{"compound": "cesium chromium tribromide (CsCrBr₃)", "space_group": "C2/c, No. 15", "method": "HSE", "calculated bandgap energy [eV]": 2.80}
{"compound": "barium cobalt orthosilicate (BaCoSiO₄)", "space_group": "P6₃, No. 173", "method": "r²SCAN", "calculated bandgap energy [eV]": 2.09}
{"compound": "CrAu3", "space_group": "I4/mmm", "method": "r²SCAN", "calculated bandgap energy [eV]": 0.00}
{"compound": "ZnCr2Te4", "space_group": "Fd-3m", "method": "r2SCAN+rVV10", "calculated bandgap energy [eV]": 0.00}